Simulation summary

Calculations on Mn5AgAs2 (Amm2) with r²SCAN+rVV10 yield a total spin moment of 0.00 μB per formula unit. Calculations on YNi$_3$Ga$_9$ (No. 155) with r²SCAN+U yield a total spin moment of 0.00 μB per formula unit. With PBEsol+SOC, we obtain for SrMn$_2$P$_2$ (No. 164) (remark: other calculations of this phase find no net moment) a total spin moment of 3.49 μB per formula unit. With DFT-r2SCAN, we obtain for Fe$_4$Co$_2$IrPd (No. 123) a total spin moment of 17.71 μB per formula unit. With r²SCAN+D4, we obtain for LuO(OH) (No. 113) a total spin moment of 0.00 μB per formula unit. Calculations on CrWSb$_4$ (No. 97) with OFR2 (remark: another spin order may be lower) yield a total spin moment of 2.57 μB per formula unit. With DFT-r2SCAN, we obtain for MnSTe (P-6m2) (remark: another spin order may be lower) a total spin moment of 2.88 μB per formula unit. Calculations on MgRh$_2$Zn (No. 225) with DFT-r2SCAN yield a total spin moment of 0.00 μB per formula unit.